crystal  space group  functional  formation energy [eV/atom]
trigonal SrMnTeO6  No. 149  r2SCAN+U  -2.06
monoclinic cadmium hypophosphite  No. 15  r2SCAN+rVV10  -1.20
rhombohedral Ru3RhSb9Te3  No. 146  r2SCAN meta-GGA  -0.34
monoclinic Co2Ir3NiAl6  No. 6  r2SCAN meta-GGA  -0.84